Calculated properties

r2SCAN predicts that the (011) surface of Mg2NiRhAs2 in Pmn21 (no spin) has a surface energy σ of 0.91 J/m². r²SCAN+D3(BJ)+SOC predicts that the (0 1 0) surface of Zn2SnRb2Te4 in C2/m (t_film = 6.7 Å) (remark: doubtful: it includes the strain energy of another functional's geometry) has a surface energy σ of 0.40 J/m².